Computed values

trigonal S1 Sn1 Te7 Zr3 (P3m1) | r²SCAN (remark: doubtful: it includes the strain energy of another functional's geometry) | formation energy from the elements -0.92 eV atom⁻¹
tetragonal Mo9 Ni1 Si6 (I-42m) | r²SCAN | formation energy from the elements -0.38 eV atom⁻¹